First-principles data

1. Cd2Hg3S2Te3 (space group R3m): PBEsol lowest Γ-point phonon frequency excluding acoustic modes (imaginary reported as negative) 16.57 cm-1
2. CaHe2TiF6 (space group Fm-3m), using the CaHe2ZrF6 cell parameters: PBEsol lowest Γ-point phonon frequency excluding acoustic modes (imaginary reported as negative) 92.74 cm-1, mean high-frequency relative permittivity 2.119, zero-frequency electronic refractive index (directional average) 1.456, birefringence (ne − no) 0.000